Computed values

We ran PBE on MoOCl3 (P42nm, #102) and found that its maximum local magnetic moment is 0.36 μB, its magnetisation μ_0M is 0.00 T and its energy change from FM to the most stable non-FM ordering is -2 meV per magnetic atom.

We ran r2SCAN on EuPdSb (Pnma) and found that its maximum local magnetic moment is 6.76 μB, its magnetisation μ_0M is 0.00 T, its Fermi-level spin polarization magnitude is 0.0 % and its energy change from FM to the most stable non-FM ordering is -14 meV per magnetic atom.

When SmMgSn (P4/nmm, #129) is calculated with r2SCAN (remark: 4f moments left out), the maximum local magnetic moment is 0.27 μB, the magnetisation μ_0M is 0.11 T, the Fermi-level spin polarization magnitude is 36 % and the energy change from FM to the most stable non-FM ordering is 10.5 meV per magnetic atom.

We ran r2SCAN on Li2MnF6 (I4122) (remark: the magnetic order is undecided) and found that its maximum local magnetic moment is 2.42 μB, its magnetisation μ_0M is 0.15 T and its energy change from FM to the most stable non-FM ordering is 0.0 meV per magnetic atom.

We ran r2SCANh on layered perovskite Rb2MnF4 and found that its maximum local magnetic moment is 4.24 μB, its magnetisation μ_0M is 0.00 T and its energy change from FM to the most stable non-FM ordering is -26 meV per magnetic atom.

When Sc4AgC2I (P2/m, #10) is calculated with r2SCAN+rVV10, the maximum local magnetic moment is 0.08 μB, the magnetisation μ_0M is 0.07 T, the Fermi-level spin polarization magnitude is 3 % and the energy change from FM to the most stable non-FM ordering is 6 meV per magnetic atom.

We ran r2SCAN+U on Co4Fe5Ga3O16 (Pm, #6) and found that its maximum local magnetic moment is 3.99 μB, its magnetisation μ_0M is 1.22 T and its energy change from FM to the most stable non-FM ordering is -32 meV per magnetic atom.

We ran r2SCAN on Fe4Co5Ga (C2/m) and found that its maximum local magnetic moment is 3.07 μB, its magnetisation μ_0M is 2.03 T, its Fermi-level spin polarization magnitude is 83 % and its energy change from FM to the most stable non-FM ordering is 172 meV per magnetic atom.